Computed values

At the G₀W₀@r²SCAN level, In<sub>3</sub>S<sub>4</sub> (R-3m) (start: r²SCAN) shows a hot-electron lifetime at 2 eV (G0W0) of 3.6 fs, a G0W0 electron inelastic mean free path at 2 eV of 1.2 nm and a G0W0 electron inelastic mean free path at 5 eV of 1.0 nm. According to G₀W₀@r²SCAN, NiCa<sub>2</sub>S (Cmcm) (start: r²SCAN) has a hot-electron lifetime at 2 eV (G0W0) of 4.8 fs, a G0W0 electron inelastic mean free path at 2 eV of 1.8 nm, a G0W0 hole lifetime at 2 eV of 2.1 fs, an inelastic scattering length of holes at 2 eV in the G0W0 approximation of 0.3 nm and a G0W0 electron inelastic mean free path at 5 eV of 0.6 nm.